DFT results

Task: estimate the r2SCAN result for ClO4PrS (P2_1/c).
Answer: C46 -4.9 GPa

Q: What does PBEsol give for HfO7Si2V (C2) (at 1.5 GPa)?
A: The lowest zone-center optical phonon frequency (negative if imaginary) is 121.2 cm^-1.

Task: estimate the HSE06 result for K3Mg2NaPb2 (Pm).
Answer: calculated bandgap 0.00 eV

Q: What does r2SCAN+rVV10 give for Br6Cs2TlY (Fm-3m)?
A: The net magnetic moment μ is 0.00 μB/atom.

Task: estimate the r2SCAN+rVV10 result for AlCaO4Sm (I4mm).
Answer: conduction-band effective mass 0.56 m_0

Q: What does r2SCAN give for MnNiZn2 (I4/mmm)?
A: The abs. cross section per particle volume (small sphere in water, 400–700 nm) is 15 μm²/μm³ and the abs. cross section per particle volume (small sphere in water, 700–1350 nm) is 6.6 μm²/μm³.

Task: estimate the HSE06 result for Heusler NbCo2Al (Fm-3m) (-0.8% biaxial strain in the (001) plane).
Answer: lowest zone-center optical phonon frequency (negative if imaginary) 215.1 cm^-1

Task: estimate the r2SCAN+rVV10 result for AuSn(0001)/NbB2(10-11).
Answer: work per unit area to separate the interface into two free surfaces 1.57 J/m², shortest interatomic distance across the interface 2.17 angstrom and work function difference (film minus the substrate) -0.26 eV

Q: What does r2SCAN give for DyGe2Pt (Immm)?
A: The 5d orbital population per Dy atom (occupied states) is 2.2, the EF-referenced center of mass of the occupied Dy 5d partial DOS is -3.12 eV, the 5d orbital population per Pt atom (occupied states) is 8.9, the EF-referenced center of mass of the occupied Pt 5d partial DOS is -4.46 eV, the 4s orbital population per Ge atom (occupied states) is 1.4 and the EF-referenced center of mass of the occupied Ge 4s partial DOS is -9.28 eV.

Task: estimate the r2SCAN+U, at the ground state's structure result for AlLi4N6SiSr2Y (Cm).
Answer: estimated depth of the Ce³⁺ 5d level below the conduction band edge 0.28 eV

Task: estimate the r2SCAN result for Bi4Ga6In6O21 (Cm).
Answer: heat of formation -1.66 eV/atom

Task: estimate the r2SCAN+rVV10 result for CeMnRbS3 (Cmcm).
Answer: Mn 3d-band center vs. VBM (occupied states) -3.73 eV, 3p orbital population per S atom (occupied states) 4.9 and S 3p-band center vs. VBM (occupied states) -3.41 eV

Task: estimate the PET-OMat-S (machine-learned potential) result for Cu9FeZn2 (P4/mmm).
Answer: atomic volume 12.2 Å³ per atom

Q: What does r2SCAN give for a Hf5NSi3(10-10) slab (P6_3/mcm) (terminated by Si over Hf)?
A: The direction-averaged surface stress (tensile positive) is 3.2 N/m.

Q: What does r2SCAN give for CuPtZnZr (F-43m)?
A: The ωp is 4.73 eV, the root-mean-square Fermi velocity is 4.76 ×10⁵ m/s and the product of resistivity and mean free path is 10.8 ×10⁻¹⁶ Ω m².

Task: estimate the r2SCAN+rVV10 result for Pm-3m RuAl(110) on F-43m AlSb(110).
Answer: shortest interatomic distance across the interface 2.41 angstrom and interface dipole 0.37 eV